Computed values

Calculations on Ca2ZrO4 (space group Pbam) with r2SCAN+rVV10 yield a density of 4.26 g/cm³, an energy above competing phases of -6 meV/atom and a cohesive energy of 6.67 eV/atom.

Calculations on Sc3CuO5 (space group Pbam, #55) with r2SCAN+U yield a density of 4.29 g/cm³ and an energy above competing phases of 103 meV/atom.

With r2SCAN, we obtain for BaAs2O6 (space group P-31m, #162) a density of 5.20 g/cm³, an energy above competing phases of -56 meV/atom and a cohesive energy of 4.64 eV/atom.

Calculations on Pd8Si (space group Cmmm, #65) with r2SCAN yield a density of 10.78 g/cm³, an energy above competing phases of 9 meV/atom, a cohesive energy of 4.43 eV/atom and a states at Fermi level of 0.86 per eV per atom.

Calculations on Ag2RbTe2 (space group I4/mmm, #139) with r2SCAN yield a density of 5.93 g/cm³, an energy above competing phases of 30 meV/atom and a states at Fermi level of 0.43 per eV per atom.

Experiment gives P4S3 (phase not stated) a density of 2.03 g/cm³ (290 K, orthorhombic). With r2SCAN+D4, we obtain for P4S3 (tetraphosphorus trisulfide) (space group Pnma, #62) a density of 2.10 g/cm³ and an energy above competing phases of 7 meV/atom.

Calculations on W3TiN6 (space group P63/mcm, #193) with r2SCAN yield a density of 10.24 g/cm³, a cohesive energy of 6.46 eV/atom and a states at Fermi level of 0.14 per eV per atom.

Calculations on Y8P3S4 (space group C2/m, #12) with r2SCAN yield a density of 4.49 g/cm³, an energy above competing phases of 17 meV/atom, a cohesive energy of 5.67 eV/atom and a states at Fermi level of 0.36 per eV per atom.

With r2SCAN, we obtain for Ga2HfO5 (space group P21/c) a density of 7.97 g/cm³, an energy above competing phases of 39 meV/atom and a cohesive energy of 5.97 eV/atom.

With r2SCAN, we obtain for Sn4Cu4La7SrO24 (space group Pm, #6) a density of 7.01 g/cm³.

Calculations on K2Na2Cu4TeSe3 (space group Cm) with HSE06 yield a density of 4.378 g/cm³, a mean distance to the nearest neighbour of 2.704 Å, a lattice constant a of 19.48 Å, a lattice constant b of 4.245 Å, a lattice constant c of 7.355 Å and a β of the conventional cell of 112.1 °.

Calculations on Mn4CoIr3 (space group P63/mmc) with r2SCAN yield a density of 13.14 g/cm³, an energy above competing phases of 149 meV/atom, a cohesive energy of 5.13 eV/atom and a states at Fermi level of 0.67 per eV per atom.

Calculations on SrBa3O3 (space group R3m, #160) with r2SCAN yield a density of 5.26 g/cm³, an energy above competing phases of 100 meV/atom, a cohesive energy of 4.68 eV/atom and a states at Fermi level of 0.40 per eV per atom.

With HSE06+D3, we obtain for C5H6N4S (space group P21, #4) a density of 1.496 g/cm³, a mean distance to the nearest neighbour of 1.162 Å, a lattice constant a of 3.981 Å, a lattice constant b of 10.60 Å, a lattice constant c of 16.24 Å and a β of the conventional cell of 92.73 °.

Calculations on Sn14Si19Te67 glass with r2SCAN+rVV10 (remark: a learned potential made the glass) yield a density of 5.045 g/cm³, a Young's modulus of 18.408 GPa, a mean coordination of 2.710, a mean bond length of 2.721 Å and a formation energy of -0.026 eV/atom.

Calculations on a random solid solution of NiMgV2O7 (space group P21/c, #14) with r2SCAN+U yield a density of 3.89 g/cm³ and a volume above Vegard's law of -0.1 %.